Computed values

AgMg2GaO4 in I-42m, [001]–[100] shear strain: +1.12%; PBEsol; wavenumber of the lowest-lying optical phonon at the Brillouin zone centre (negative if imaginary): 81.25 1/cm
amorphous Hf18.18Si18.18N18.18O45.45 (at.%), Pb-on-Hf substitution, site-averaged, E_F at VBM, μ from fcc Pb and hcp Hf; r²SCAN (remark: the same calculation in HSE06 failed its lab check in oxides; a learned potential made the glass); formation energy of the defect with charge +1: 8.05 eV; formation energy of the defect with charge 0: 8.31 eV; formation energy of the defect with charge -1: 9.24 eV; formation energy of the defect with charge -2: 10.07 eV
Nb(S2)(P2S6) in Cmce; r²SCAN+rVV10; m*_h,a: 9.7 m_e; hole eff. mass (b direction): 23 m_e
La2PdSn4 in Amm2; r²SCAN; rigidity modulus: 33.5 GPa; elastic modulus: 85.6 GPa; Poisson's coefficient ν: 0.28; density: 7.43 g cm⁻³; B: 64.6 GPa; universal anisotropy index A^U: 0.54
Eu3Ni13B2 in P6/mmm; r²SCAN (remark: metallic, and in good metals electrons carry most of the heat); K/μ: 2.09; longitudinal elastic wave velocity (v_l): 5.20 km/s; transverse sound velocity: 2.81 km/s; average speed of sound: 3.14 km/s; Debye temperature (Θ_D): 398 K; minimum lattice contribution to the thermal conductivity: 1.1 W/(m K)
ZrNi9Sb2 in P4/mmm; r²SCAN; average atomic basin volume of zirconium from Bader analysis: 12.0 Å³; average atomic basin volume of nickel from Bader analysis: 11.9 Å³; average atomic basin volume of antimony from Bader analysis: 16.4 Å³
Y5Cu2Au3Al15 in I4mm; r²SCAN; volume-normalized absorption cross section of a small nanosphere in water (400–700 nm): 12 μm²/μm³; volume-normalized absorption cross section of a small nanosphere in water (700–1350 nm): 4.3 μm²/μm³
Sc6RuSe2 in P-62m; PET-OMat-S (machine-learned potential); atomic volume: 20 A^3/atom
Al2GeSe in I-42d, holes in the valence band; HSE06+SOC; maximum PF/τ at 300 K: 30 ×10¹⁰ W/(m K² s); maximum PF/τ at 600 K: 61 ×10¹⁰ W/(m K² s); maximum PF/τ at 900 K: 83 ×10¹⁰ W/(m K² s)
YHSSe in P21/m; r²SCAN; density: 4.031 g cm⁻³; mean nearest-neighbor separation: 2.097 Å; lattice parameter along the a axis: 5.631 Å; b: 4.239 Å; unit cell dimension c: 7.353 Å; β (conventional cell): 109.4 degrees
VN contact on InAs(100); r²SCAN with HSE06 band edges (remark: this method failed a lab check: a barrier's change between two contacts on one III–V crystal; this method failed a lab check: a barrier's change between two nitrides or other such compounds on Si or Ge); φ_Bn: -0.464 eV; φ_Bp: 0.713 eV
Zr2CoAl3 in P63/mmc; r²SCAN; magnetization M: 0.4 μB per atom
RbLiSnO2 in C2/m; HSE06; computed minimum vertical gap between the valence and conduction bands: 3.33 eV; computed band gap including spin-orbit coupling: 2.86 eV
LuFe6Sn6 in P6/mmm; r²SCAN; magnitude of the spin contribution to the iron magnetic moment in the presence of SOC: 2.71 μ_B
InHfSbO6 in P-31c; r²SCAN; E_hull: 107 meV atom⁻¹; E_coh: 5.46 eV/atom; density: 7.62 g cm⁻³; SOC-corrected formation energy: -2.303 eV/atom
HgZn5S3Se3 in P3m1; PET-OMat-S (machine-learned potential); bulk elastic modulus: 58 GPa
amorphous (SiO2)0.758(Y2O3)0.161(Al2O3)0.081; r²SCAN (remark: a learned potential made the glass); formation energy: -3.167 eV/atom
ZrAuAl in P63/mmc; PET-OMAD-S (machine-learned potential); wavenumber of the lowest-lying optical phonon at the Brillouin zone centre (negative if imaginary): -56.80 1/cm
YZr6Sn4 in R-3m; r²SCAN; Y 4d orbital occupancy per atom: 2.1; occupied Y 4d band center relative to the Fermi level: -1.61 eV; Zr 4d orbital occupancy per atom: 3.1; occupied Zr 4d band center relative to the Fermi level: -1.47 eV; Sn 5s orbital occupancy per atom: 1.3; occupied Sn 5s band center relative to the Fermi level: -7.65 eV
Nb3Au in Pm-3n; LAK; Nb spin magnetic moment m_s: 0.25 μ_B
LiCa2AsO in P4/mmm; PBEsol (remark: without LO-TO splitting); ω_max(Γ): 415 1/cm
CrB-type yttrium monosilicide, +3% (100) biaxial strain; MACE-MPA-0 (machine-learned potential); wavenumber of the lowest-lying optical phonon at the Brillouin zone centre (negative if imaginary): 126.4 1/cm
MgHf2Ni9 in P4/mmm; r²SCAN; elastic stiffness constant C11: 267 GPa; elastic stiffness constant C12: 140 GPa; elastic stiffness constant C13: 137 GPa; elastic stiffness constant C33: 259 GPa; elastic stiffness constant C44: 118 GPa; elastic stiffness constant C66: 118 GPa
Zr2VTe6 in C2/m; r²SCAN+rVV10; magnetization M: 0.0 μB per atom
Sc6N5 in C2/m; r²SCAN; bulk elastic modulus: 175 GPa
orthorhombic silicon disulfide; r²SCAN and r²SCAN+rVV10; highest infrared-active longitudinal optical mode frequency: 605 1/cm
BaAl11 in I41/amd; r²SCAN; Ba-5d N(E_F) per eV per Ba atom: 0.45; Al-3p N(E_F) per eV per Al atom: 0.29
Cs2VTe2Se in C2/m; r²SCAN+rVV10; E_hull: 37 meV atom⁻¹; E_coh: 3.42 eV/atom; density: 4.34 g cm⁻³; SOC-corrected formation energy: -1.051 eV/atom
perovskite potassium magnesium trifluoride in Pm-3m, electrons in the conduction band; HSE06+SOC; Seebeck coefficient at 900 K and a carrier concentration of 1e+18 cm⁻³: -551 μV K⁻¹; Seebeck coefficient at 900 K and a carrier concentration of 1e+19 cm⁻³: -354 μV K⁻¹; Seebeck coefficient at 900 K and a carrier concentration of 1e+20 cm⁻³: -169 μV K⁻¹
cubic indium(III) oxide, defect pair of a Mo-on-In substitution and an O interstitial; HSE06 (remark: shallow levels aren't counted); lowest charge at which the defect is stable: 0 e
CaCu2P2 in I4/mmm; r²SCAN+rVV10; atomic volume: 15 A^3/atom
Ca3Cd2Cu2As4 in P-3m1, -1.5% (11-20) biaxial strain; r²SCAN; wavenumber of the lowest-lying optical phonon at the Brillouin zone centre (negative if imaginary): 50.22 1/cm